Calculated properties

| formula | symmetry | case | theory | remark | result |
|---|---|---|---|---|---|
| CsSnSbBr6 | P312 | - | r²SCAN | - | calculated minimum vertical band gap 2.829 eV |
| monoclinic Rb3LaDy2Te6 | C2/m, no. 12 | - | r²SCAN+rVV10 | - | d_NN(Dy–Te) 3.10 Å; d_NN(La–Te) 3.22 Å; d_NN(Rb–Te) 3.56 Å |
| rhombohedral Li4HgSb2 | R-3m, no. 166 | - | HSE06 | - | calculated VBM–CBM gap 0.98 eV |
| cubic Mo(110)/cubic Cu3NbS4(110) interface | - | - | r²SCAN+rVV10 | - | closest atomic contact across the interface 2.36 Å; interface dipole Δ -0.90 eV |
| cubic carborundum | F-43m, no. 216 | vacancy-assisted diffusion of substitutional Sb on Si sites, 3C, net charge 0, unpaired electrons: 1 | HSE06 | - | E_m (3D) 5.05 eV; highest transition-state energy among solute hops 4.39 eV |
| TiRu2MoN4 | P3m1 | - | BLYP | doubtful: it includes the strain energy of another functional's geometry | ΔE_f -0.25 eV atom⁻¹ |
| monoclinic NiPd6Au2 | C2/m, no. 12 | - | r²SCAN | - | d_NN(Ni–Pd) 2.67 Å; shortest Pd–Pd distance 2.68 Å; d_NN(Pd–Au) 2.77 Å |
| luzonite Ga0.75Al0.25As | P-43m, no. 215 | - | r²SCAN | - | energy separation between the two highest valence bands 0.00 eV |